First-principles data

With r²SCAN, we obtain for SrLa2IrO6 (P21/c) an elastic constant (C11) of 198 GPa, an elastic constant (C12) of 138 GPa, an elastic constant (C13) of 100 GPa, an elastic constant (C22) of 208 GPa, an elastic constant (C23) of 92.3 GPa and an elastic constant (C33) of 180 GPa.
With r²SCAN, we obtain for hexagonal H7Mg3Tc (P63/mmc, No. 194) an elastic constant (C11) of 121 GPa, an elastic constant (C12) of 25.2 GPa, an elastic constant (C13) of 33.3 GPa, an elastic constant (C33) of 187 GPa and an elastic constant (C44) of 43.6 GPa.
Calculations on antiperovskite BPbSc3 with r²SCAN yield an elastic constant (C11) of 197 GPa, an elastic constant (C12) of 27.9 GPa and an elastic constant (C44) of 64.9 GPa.
Calculations on orthorhombic AgBiS4Sn (Imma, No. 74) with r2SCAN+rVV10 yield an elastic constant (C11) of 92.9 GPa, an elastic constant (C12) of 40.7 GPa, an elastic constant (C13) of 53.9 GPa, an elastic constant (C22) of 90.7 GPa, an elastic constant (C23) of 58.8 GPa and an elastic constant (C33) of 81.6 GPa.
With r²SCAN, we obtain for cubic La6O12Sb4Se3 (Fd-3m, No. 227) an elastic constant (C11) of 135 GPa, an elastic constant (C12) of 66.5 GPa and an elastic constant (C44) of 36.6 GPa.
With r2SCAN+U+rVV10, we obtain for monoclinic H2O3V (C2/c, No. 15) an elastic constant (C11) of 107 GPa, an elastic constant (C12) of 52.4 GPa, an elastic constant (C13) of 64.3 GPa, an elastic constant (C22) of 146 GPa, an elastic constant (C23) of 58.8 GPa and an elastic constant (C33) of 149 GPa.
Calculations on orthorhombic AlGa2N3 (Imm2, No. 44) with r²SCAN yield an elastic constant (C44) of 171 GPa, an elastic constant (C55) of 171 GPa and an elastic constant (C66) of 68.8 GPa.
With r²SCAN, we obtain for orthorhombic CuMg4Sr (Pmma, No. 51) an elastic constant (C44) of 31.9 GPa, an elastic constant (C55) of 20.3 GPa and an elastic constant (C66) of 39.9 GPa.
Calculations on orthorhombic C2Fe2Y (Fddd, No. 70) with r²SCAN yield an elastic constant (C44) of 75.0 GPa, an elastic constant (C55) of 122 GPa and an elastic constant (C66) of 44.5 GPa.
With r2SCAN+rVV10, we obtain for CuInSiTe4 (I-4) an elastic constant (C16) of -1.0 GPa.
Calculations on monoclinic Te4Y2Zr (C2/m, No. 12) with r2SCAN+rVV10 yield an elastic constant (C46) of 2.8 GPa.
With r²SCAN, we obtain for SrCu3Zn (Imma) an elastic constant (C44) of 13.9 GPa, an elastic constant (C55) of 35.6 GPa and an elastic constant (C66) of 31.6 GPa.
With r²SCAN, we obtain for monoclinic AsGe2S3Y6 (C2/m, No. 12) an elastic constant (C11) of 175 GPa, an elastic constant (C12) of 32.7 GPa, an elastic constant (C13) of 30.6 GPa, an elastic constant (C22) of 148 GPa, an elastic constant (C23) of 60.5 GPa and an elastic constant (C33) of 148 GPa.
Calculations on monoclinic Ba8Pd4Sr (C2/m, No. 12) with r²SCAN yield an elastic constant (C44) of 9.4 GPa, an elastic constant (C55) of 4.9 GPa, an elastic constant (C66) of 7.0 GPa, an elastic constant (C15) of 0.8 GPa, an elastic constant (C25) of 2.9 GPa and an elastic constant (C35) of -0.6 GPa.
With r²SCAN, we obtain for Pd2CuAg (R-3m) an elastic constant (C11) of 240 GPa, an elastic constant (C12) of 112 GPa, an elastic constant (C13) of 110 GPa, an elastic constant (C33) of 259 GPa, an elastic constant (C44) of 46.6 GPa and an elastic constant (C14) of 23.4 GPa.
With r²SCAN, we obtain for orthorhombic Ga4NiSc (Cmcm, No. 63) an elastic constant (C11) of 172 GPa, an elastic constant (C12) of 51.1 GPa, an elastic constant (C13) of 88.5 GPa, an elastic constant (C22) of 209 GPa, an elastic constant (C23) of 70.9 GPa and an elastic constant (C33) of 142 GPa.